DFT results

formula	functional	modulus of rigidity (G) [GPa]	elastic modulus (E) [GPa]
scheelite ZrGeO4	r2SCAN	98	256